DFT results

formula  symmetry  case  functional  result
Ba3O7Os  P4/mbm  -  DFT-HSE06  calculated E_g (direct) 1.20 eV; calculated band-gap energy (incl. SOC) 1.02 eV; calculated lowest direct bandgap including spin-orbit interaction 1.05 eV
CoPdAs  P4/nmm  -  DFT-r2SCAN  principal component of the electric field gradient at the cobalt site -1.21 ×10²¹ V/m²; EFG asymmetry parameter η at the Co site 0.00; Co quadrupolar coupling constant C_Q (absolute value) 12.3 MHz; highest Co NQR frequency 2.64 MHz; principal component of the electric field gradient at the arsenic site -4.49 ×10²¹ V/m²; EFG asymmetry parameter η at the As site 0.00
As5Ca8H  I-4  -  r2SCAN+rVV10 shifted to the HSE06 gap  refractive index for 589 nm light polarised normal to the c axis 3.28; real part of the refractive index for E ∥ c at 589 nm 3.37
AsLaRu2Si  I4mm  under biaxial strain of +0.5% in the (001) plane  PET-MAD-S 1.6 (machine-learned potential)  lowest optical phonon frequency at Γ (imaginary shown as negative) 95.91 cm^-1